## manganese selenophosphate (#12)
rev-vdW-DF2 results
remark: other calculations of this phase find no net moment
magnetic moment: 4.53 μB per formula unit

## Ba6Ga2O (#14)
HSE06 hybrid DFT results
remark: the magnetic order is undecided
magnetic moment: 1.95 μB per formula unit